Calculated properties

PET-OMat-S (machine-learned potential) predicts that Ti3MnCo4 (Im-3m) has a cell volume (16 atoms) of 206.3 Å³.

SCAN+rVV10 predicts that SrRh3Ga2 (P6/mmm) has a unit cell volume of 103.7 Å³ and a number of formula units Z of 1.

r²SCAN+rVV10 gives K4NaTe3 (I4/m) a conventional cell volume of 1109 Å³ and a number of formula units Z of 4.

DFT (LDA) gives MoSi2-type Au2Al (I4/mmm) a unit cell volume of 95.56 Å³ and a number of atoms in the cell of 6.

DFT-PBEsol gives MnFePtPd (P4mm) (remark: not the ground state) a unit cell volume (Z = 1) of 55.46 Å³.

DFT-HSE06 gives BaSrPt2As2 (P-3m1) a unit cell volume of 148.7 Å³ and a number of formula units Z of 1.

r²SCAN+rVV10 predicts that Cs3Y7Se12 (Pnnm) has a unit cell volume (Z = 2) of 1380 Å³ and a volume per atom of 31.36 Å³.

DFT-r2SCAN predicts that Ta2CoP (Amm2) has a unit cell volume (Z = 2) of 113.7 Å³.